Computed values

Task: estimate the r2SCAN+rVV10 result for tetragonal Sr2HfS4 (space group I4/mmm).
Answer: magnetic moment per atom 0.00 Bohr magnetons per atom

Task: estimate the PET-OMAD-S+D3(BJ) (machine-learned potential) result for a sheet of PbHgSeTe (space group P63mc) (2 layers).
Answer: cleavage energy 0.49 J m-2

Q: What does r2SCAN+rVV10 give for triclinic Na3Ni10O20 (space group P-1)?
A: The elastic shear modulus is 41 GPa and the E is 104 GPa.

Task: estimate the DFT (PBEsol) result for tetragonal RbK5O3 (space group P4/nmm).
Answer: heat of formation -1.04 eV atom⁻¹